Computed values

1. Ta2C(01-11)/As2SO6(001): r²SCAN+rVV10 (remark: this method failed a lab check: work of separation) work of interfacial separation 1.31 J m-2
2. In(101)/As2Se3(010): r²SCAN+rVV10 (remark: this method failed a lab check: work of separation) work of interfacial separation 0.453 J m-2
3. Fm-3m Mg2Sn(110) on I-42d CuInSe2(110): r²SCAN+rVV10 work of interfacial separation 0.874 J m-2, shortest nearest-neighbor distance across the interface 2.58 Å, interface dipole (ID) -0.899 eV
4. MgS(100)/LaN(100), lattice match 2: r²SCAN+rVV10 work of interfacial separation 0.553 J m-2, shortest nearest-neighbor distance across the interface 2.13 Å, interface dipole (ID) 1.06 eV
5. ZnO(0001)A/NaErS2(0001): r²SCAN+rVV10 work of interfacial separation 1.27 J m-2, shortest nearest-neighbor distance across the interface 2.18 Å, interface dipole (ID) 2.74 eV
6. NiSb(10-10)/YCuO2(10-10), lattice match 2: r²SCAN+rVV10 (remark: this method failed a lab check: work of separation) work of interfacial separation 0.527 J m-2
7. ScAuSn(110)/cubic ZrO2(110): r²SCAN+rVV10 work of interfacial separation 1.81 J m-2, shortest nearest-neighbor distance across the interface 1.98 Å, interface dipole (ID) 2.04 eV
8. K2PtS2(001)/CaGe2O5(10-1): r²SCAN+rVV10 work of interfacial separation 0.94 J m-2, shortest nearest-neighbor distance across the interface 2.43 Å, interface dipole (ID) -1.73 eV
9. F-43m GaAs(110) on Pnma SrSnO3(001): r²SCAN+rVV10 work of interfacial separation 1.40 J m-2, shortest nearest-neighbor distance across the interface 1.95 Å, interface dipole (ID) 1.28 eV
10. Co2MnAl(111)/TaSi2(0001): r²SCAN+rVV10 work of interfacial separation 4.73 J m-2, shortest nearest-neighbor distance across the interface 2.15 Å, work function of Co2MnAl minus that of TaSi2 -0.03 eV
11. MgCN2(11-20)/CaGe2O5(10-1): r²SCAN+rVV10 work of interfacial separation 1.20 J m-2, shortest nearest-neighbor distance across the interface 1.96 Å, interface dipole (ID) 1.38 eV
12. ScPd3(100)/Ba2In2O5(100): r²SCAN+rVV10 (remark: this method failed a lab check: work of separation) work of interfacial separation 2.74 J m-2
13. ThOTe(001)/InP(100): r²SCAN+rVV10 work of interfacial separation 0.571 J m-2, shortest nearest-neighbor distance across the interface 3.07 Å, interface dipole (ID) -0.0258 eV
14. GaSb(110)/InGaAs2(100) [zincblende (110)], lattice match 3: r²SCAN+rVV10 work of separation (WoS) 0.84 J m-2, distance between the closest film and substrate atoms 2.44 Å, interfacial dipole step Δ_dip -0.16 eV
15. Fm-3m KI(110) on Fm-3m PbS(100): r²SCAN+rVV10 work of interfacial separation 0.316 J m-2, shortest nearest-neighbor distance across the interface 3.20 Å, interface dipole (ID) -0.399 eV
16. Ba2Nb5O9(001)/NiAs(10-10): r²SCAN+rVV10 work of interfacial separation 1.30 J m-2, shortest nearest-neighbor distance across the interface 3.20 Å, work function of Ba2Nb5O9 minus that of NiAs -3.36 eV